Computed values

Calculations on SrFeO$_{4}$B in P$\bar{6}$ with r2SCAN meta-GGA yield a unit cell volume (7 atoms) of 84.21 Å³.
With DFT (PBEsol), we obtain for NbNi2Cu3Al2 in P3m1 a unit cell volume of 105.3 Å³ and a number of atoms in the cell of 8.
With optB88-vdW, we obtain for Cs$_{2}$H$_{2}$SSe in Pm (remark: doubtful: it relaxed to a cell whose proportions differ from the given one's by over 8%) a unit cell volume of 183.8 Å³ and a number of atoms in the cell of 6.
Calculations on YZn$_{2}$ in P6/mmm with DFT (PBEsol) yield a unit cell volume (3 atoms) of 57.96 Å³.
With rMS-RPBEl, we obtain for Ir$_{2}$Hf$_{2}$Y in Fmmm a unit cell volume of 429.5 Å³ and a number of atoms in the cell of 20.
With HSE06 hybrid DFT, we obtain for Ga2Ge2O7 in C2/m a unit cell volume (22 atoms) of 247.5 Å³.
With MS2, we obtain for ordered Nb$_{0.5}$Ta$_{0.5}$ in Cmmm a unit cell volume (4 atoms) of 71.36 Å³.
With DFT (PBEsol), we obtain for KAuCl2 in C2/m a unit cell volume of 300.9 Å³, a number of formula units Z of 2 and a volume per atom of 37.62 Å³.
With Stillinger-Weber (force field), we obtain for CdZn$_{3}$S$_{2}$SeTe in Cm a unit cell volume of 766.1 Å³ and a number of formula units Z of 4.
With r2SCAN+U, we obtain for NiCaO$_{3}$ in P6$_{3}$22 a unit cell volume (Z = 2) of 122.0 Å³.
With HSEsol, we obtain for MgHg$_{2}$Te$_{3}$ in I4/mmm a unit cell volume (12 atoms) of 320.2 Å³.
Calculations on CuNi$_{3}$Co$_{6}$ in Amm2 with SevenNet-0 (machine-learned potential) yield a unit cell volume of 219.1 Å³ and a number of formula units Z of 2.
Calculations on MgLaPd2 in R-3m with DFT (PBEsol) yield a unit cell volume (hexagonal axes, Z = 3) of 252.7 Å³.
With LAK, we obtain for KNbO3 in Pm-3m a unit cell volume of 66.66 Å³ and a number of formula units Z of 1.
Calculations on CdBiSeS in R3m with r2SCAN meta-GGA yield a unit cell volume (hexagonal axes) of 299.4 Å³ and a number of formula units Z of 3.
With r2SCAN meta-GGA, we obtain for Ag5NpO5 in C2/m a unit cell volume (Z = 2) of 317.0 Å³.
Calculations on La$_{2}$CaGeBr$_{4}$ in P$\bar{3}$m1 with r2SCAN+rVV10 yield a unit cell volume (Z = 1) of 264.6 Å³.
Calculations on BiFeO4 in I41md with r2SCAN meta-GGA yield a unit cell volume of 290.2 Å³ and a number of atoms in the cell of 24.
With r2SCAN meta-GGA, we obtain for Hf2NbFe in P4/nmm a unit cell volume of 146.2 Å³ and a number of formula units Z of 2.
With AM05, we obtain for SnCd$_{2}$Zn$_{4}$O$_{8}$ in I4/mmm a unit cell volume (30 atoms) of 357.8 Å³.
With r2SCAN+U, we obtain for CrSbF8 in Cmcm a unit cell volume of 583.2 Å³ and a number of atoms in the cell of 40.
Calculations on InScY$_{2}$N$_{4}$ in Cm with DFT (PBEsol) yield a unit cell volume (16 atoms) of 210.1 Å³ and a volume per atom of 13.13 Å³.
With r2SCAN+rVV10, we obtain for Ba2ZrN2Cl2 in I4/mmm a unit cell volume of 302.5 Å³ and a number of formula units Z of 2.
With r2SCAN meta-GGA, we obtain for Li2Y2Co15 in C2/m a unit cell volume (38 atoms) of 487.5 Å³.